Calculations on CsCdRuCl₆ [C2, no. 5] with r2SCAN+rVV10 yield a CBM effective mass of 14.00 m₀.